Calculated properties

CdBiSb in P1 by r2SCAN+rVV10 -> cell volume 166.9 Å³, number of atoms in the cell 6
K2Si5S11 in P1 by r2SCAN+rVV10 -> cell volume 431.8 Å³, number of formula units Z 1
LiB in P63/mmc by DFT-PBEsol -> unit cell volume (4 atoms) 42.44 Å³, volume per atom 10.61 Å³
Ga2Al2NP3 in Cm by DFT-PBE -> conventional cell volume (32 atoms) 573.6 Å³, volume per atom 17.92 Å³